DFT results

compound; symmetry; functional; remark; result
tetragonal MgCd₃Te₄ (magnesium cadmium telluride); I4̄2m, tetragonal; PET-OMAD-S (machine-learned potential); -; "unit cell volume 544.3 Å³; number of atoms in the cell 16; volume per atom 34.02 Å³"
Si3Ge5O16; P1; DFT (r2SCAN); -; "volume of the unit cell 301.9 Å³; number of atoms in the cell 24"
hexagonal PtO₂ (platinum oxide); P6₃mc, hexagonal; PET-OMat-S+D3(BJ) (machine-learned potential); -; "cell volume V 71.80 Å³; number of formula units Z 2"
CuAu-ordered InGaP₂; P4̄m2, tetragonal; DFT-PBEsol; -; "unit cell volume 90.52 Å³; number of formula units Z 1; volume per atom 22.63 Å³"
Al3As2Sb; P3m1; SCAN; -; "unit cell volume 149.5 Å³; number of atoms in the cell 6"
tetragonal intermetallic ZrNbAl; I4/mmm, tetragonal; DFT (r2SCAN); -; unit cell volume (Z = 4) 233.3 Å³
cubic intermetallic SrLaZnIn; F4̄3m, cubic; AM05; -; unit cell volume (Z = 4) 467.6 Å³
C26H12F6N2S4; P-1; rVV10; -; volume of the conventional unit cell (100 atoms) 1104 Å³
tetragonal intermetallic Zr₂ZnIn; I4/mmm, tetragonal; r2SCAN+SOC; -; cell volume (Z = 2) 161.5 Å³
Fr3KBrCl3; Amm2; r2SCAN+rVV10; -; "cell volume (Z = 2) 671.2 Å³; volume per atom 41.95 Å³"
orthorhombic ZrNiSi (zirconium nickel silicide); Pnma, orthorhombic; DFT (r2SCAN); -; "unit cell volume 178.2 Å³; number of formula units Z 4"
hexagonal CaRhAs (calcium rhodium arsenide); P6̄m2, hexagonal; DFT (r2SCAN); -; conventional cell volume (3 atoms) 62.83 Å³
trigonal GaGeSb; P3̄m1, trigonal; r2SCAN+rVV10; -; "unit cell volume (Z = 2) 159.8 Å³; volume per atom 26.64 Å³"
Nb4Ni4SiGe3; I4mm; DFT-PBEsol; -; "unit cell volume 332.6 Å³; number of atoms in the cell 24"
monoclinic LaYSb₂Se₆; P2₁/c, monoclinic; DFT (r2SCAN); -; "volume of the unit cell (40 atoms) 1118 Å³; volume per atom 27.94 Å³"
trigonal Mg₂Cd₂Se₃Te; P3m1, trigonal; DFT (LDA); -; "unit cell volume (8 atoms) 227.6 Å³; volume per atom 28.45 Å³"
hexagonal BaInNb₂N₅ (barium indium niobium nitride); P6₃/mmc, hexagonal; DFT (r2SCAN); -; "unit-cell volume 283.9 Å³; number of formula units Z 2"
tetragonal intermetallic ScNb₂Mn₃; P4/mmm, tetragonal; hybrid DFT (HSE06); doubtful: the run may have ended in a false, metastable or unconverged electronic or spin state; cell volume V (Z = 1) 94.95 Å³
BaDy2O4; Pnma; r2SCAN0; -; unit cell volume (28 atoms) 430.1 Å³
monoclinic Ru₂GeSi; P2₁, monoclinic; DFT (r2SCAN); -; unit cell volume (8 atoms) 109.4 Å³
tetragonal AgGaI₄ (silver gallium iodide); I4̄, tetragonal; r2SCAN+rVV10; -; "unit cell volume 459.7 Å³; number of atoms in the cell 12"
orthorhombic MnFeB₂ (manganese iron boride); Amm2, orthorhombic; DFT (r2SCAN); -; "unit cell volume (Z = 2) 66.41 Å³; volume per atom 8.302 Å³"
monoclinic Ni₃AgSb₂Bi; Cm, monoclinic; DFT (r2SCAN); -; "volume of the unit cell 254.9 Å³; number of formula units Z 2"
tetragonal intermetallic Ti₂Pt; I4/mmm, tetragonal; DFT (r2SCAN); -; "cell volume 95.18 Å³; number of atoms in the cell 6; volume per atom 15.86 Å³"